{"formula": "InZnLiAsP", "sg": "Pmm2", "xc": "DFT-HSE06", "assured Fermi surface complexity factor for electrons from HSE06": 0.9, "assured m*_DOS,e (HSE06) [m_0]": 0.10, "minimum vertical separation between the two lowest conduction bands near the CBM (HSE06, up to 5 eV) [eV]": 0.60, "heavier-carrier mean m* from HSE06 [m_0]": 0.25}